Computed values

Crystal  Space group  Case  Theory  Remark  Result  measured
KClF6  R-3m  +0.8% biaxial strain in the (11-20) plane  DFT-PBEsol  doubtful: two programs disagree under PBEsol  me* 1.87 m_0  -
fluorite-type Cl2Sr  -  -  G0W0+BSE  -  Eb (lowest direct exciton) 0.774 eV; refractive index n at 589 nm with electron-hole interaction 1.788  refractive index 1.65 (at 589 nm)
AsHgO3  P-31m  -  DFT-r2SCAN  -  per-atom electron population of the occupied O(2p) states 5.0; centre of gravity of the occupied O 2p states with respect to the top of the valence band -3.15 eV  -
Ge2PbSi5  I-42m  -  PET-OMAD-S (machine-learned potential)  -  softest optical mode frequency at q = 0 (negative if unstable) 70.13 cm^-1  -
Co2Pd2SbAs  P4mm  -  HISS  -  average volume per atom 14.4 Å³/atom  -
Al2O3-HfO2 glass (43.8 mol% HfO2, balance Al2O3)  -  -  DFT-r2SCAN  a learned potential made the glass  static relative permittivity εr 11.413  -
Ba2Au3In4Ge  P-4m2  -  DFT-r2SCAN  -  dNN(Au–In) 2.74 Å; dNN(In–Ge) 2.81 Å; dNN(Ba–Au) 3.65 Å  -
FO5SeSrV  Pbca  F_i, optimal growth conditions for forming the defect  r²SCAN with HSE06 band edges  -  defect formation energy at the valence band maximum (q = +1) -0.79 eV; defect formation energy at the valence band maximum (q = 0) 1.56 eV; defect formation energy at the valence band maximum (q = -1) 4.23 eV  -
Ag2F7Zr  C2/c  -  DFT-r2SCAN  -  effective mass of holes at 2° to the a-axis 4.3 m_0; b-axis hole effective mass 8.0 m_0; mh* (2° from c*) 23 m_0  -
As3Co2Ta  Pn-3m  -  r²SCAN+rVV10  -  net magnetic moment μ 0.00 μB/atom  -
Ga4MnO8  C2/m  -  HSE06, on the structure from r²SCAN, of the electrons alone, at long wavelengths  -  refractive index anisotropy (Δn) 0.234; refractive index 2.043  -
cinnabar-type HgSe  -  Ag_Hg  r²SCAN+rVV10 with HSE06 band edges  further charges may be stable  (1−/1+) level relative to the valence band maximum 0.24 eV; (1−/1+) level's depth below the conduction band minimum 1.18 eV  -
olivine-type Al2MgS4  -  Al_S, multiplicity 4, Wyckoff letter c, fractional position 0.07, 0.25, 0.77  r²SCAN with HSE06 band edges  further charges may be stable  number of unpaired electrons in the +3 charge state 0.00; number of unpaired electrons in the +2 charge state 1; number of unpaired electrons in the +1 charge state 0.00; number of unpaired electrons in the 0 charge state 1; number of unpaired electrons in the -1 charge state 0.00; number of unpaired electrons in the -2 charge state 1  -
monoclinic Ga2O3  -  S_O-H_i  DFT-r2SCAN  S_O–H_i(+5) may not be converged; the host may rearrange around S_O–H_i(+5)  metastable (4+/5+) level relative to the valence band maximum 0.45 eV  -
alpha-FeSO4  Cmcm  at 600 K  r²SCAN+U  -  lattice thermal conductivity along the a axis within a single 100 nm grain 3.0 W/m-K; grain-interior phonon thermal conductivity parallel to b at 100 nm grain size 2.1 W/m-K; lattice thermal conductivity κL of an individual 100 nm crystallite along the c axis 2.3 W/m-K  -
Ge2O7Sc2  P43212  gap: G0W0  the Bethe-Salpeter equation (on r²SCAN's bands)  -  S1 exciton binding energy (BSE) 0.685 eV; first bright exciton energy above S1 0.000 meV; splitting between the lowest singlet and the first non-dark singlet 0.000 meV; total oscillator strength f_tot of the first bright exciton 0.36 per nm³; f_osc (first bright exciton, optimal polarization) 1.1 per nm³; ΔEST 123.6 meV  -